Calculated properties

| Formula | Space group | Theory | Result |
|---|---|---|---|
| LiIO3 | P63 | DFT (PBEsol) | volume of the unit cell (Z = 2) 128.0 Å³ |
| Ti-Mo compound Ti2Mo3 | R-3m | PET-OMat-S (machine-learned potential) | volume of the unit cell (hexagonal axes) 238.6 Å³; number of atoms in the cell 15; volume per atom 15.91 Å³ |
| U2RuC2 (uranium ruthenium carbide) | I4/mmm | DFT-LDA | unit cell volume (10 atoms) 139.6 Å³; volume per atom 13.96 Å³ |
| Ti-Pd-Cu compound Ti4PdCu | Cmmm | MACE-MPA-0 (machine-learned potential) | conventional cell volume (Z = 2) 187.8 Å³; volume per atom 15.65 Å³ |
| LaO2 (lanthanum oxide) | C2/m | SevenNet-l3i5 (machine-learned potential) | unit cell volume (12 atoms) 188.1 Å³ |
| Fe5Ni3 | Fmmm | DFT (r2SCAN) | volume of the unit cell 364.8 Å³; number of formula units Z 4 |
| In5Sb2PS3 | Pmm2 | DFT (PBEsol) | cell volume V (Z = 1) 339.4 Å³ |
| MgLaAu2Zn2 | C2/m | vdW-DF3-opt1 | conventional cell volume (Z = 2) 239.7 Å³ |
| L10 PtFe | P4/mmm | DFT (r2SCAN) | unit cell volume 27.83 Å³; number of formula units Z 1 |
| EuCoGe3 | I4mm | DFT (PBEsol) | unit-cell volume 175.8 Å³; number of formula units Z 2 |
| Co-Au-Sn compound Co2AuSn4 | R-3m | MACE-MPA-0 (machine-learned potential) | volume of the conventional unit cell (hexagonal axes, Z = 3) 416.5 Å³ |
| tetragonal Heusler CoRh2Sb | - | hybrid DFT (HSE06) | cell volume V 117.3 Å³; number of atoms in the cell 8 |
| FeOBr | Pca21 | r2SCAN+U | conventional cell volume 275.4 Å³; number of formula units Z 4; volume per atom 22.95 Å³ |
| RhPtCu6 | P-6m2 | SevenNet-l3i5 (machine-learned potential) | volume of the unit cell (8 atoms) 101.6 Å³ |
| W7Mo | P-4m2 | DFT (PBE) | cell volume V 130.9 Å³; number of formula units Z 1 |
| Ag2AlGaSe2Te2 | C2 | PET-OMat-S+D3(BJ) (machine-learned potential) | unit-cell volume (16 atoms) 435.5 Å³; volume per atom 27.22 Å³ |
| MoW2GeC4 | P3m1 | hybrid DFT (HSE06) | unit-cell volume 99.27 Å³; number of formula units Z 1 |
| monoclinic NiP2 | C2/c | DFT (PBEsol) | conventional cell volume (12 atoms) 170.5 Å³ |
| Hf2AgCu3S4Se2 | P1 | DFT (PBEsol) | unit-cell volume 250.7 Å³; number of atoms in the cell 12 |
| NiGe | P4/nmm | DFT (r2SCAN) | volume of the conventional unit cell (4 atoms) 51.84 Å³ |
| Ti-V-Cu compound TiVCu | P4/nmm | DFT (r2SCAN) | volume of the unit cell 84.00 Å³; number of formula units Z 2 |
| La8Sb4AsS3 | C2/m | DFT (PBEsol) | volume of the conventional unit cell 947.5 Å³; number of formula units Z 2 |
| SrCu2GeS2Se2 | C2 | DFT (r2SCAN) | unit cell volume 362.0 Å³; number of formula units Z 2 |
| Na3CeV2Se6 (sodium cerium vanadium selenide) | C2/m | DFT (r2SCAN) | volume of the unit cell 548.9 Å³; number of atoms in the cell 24 |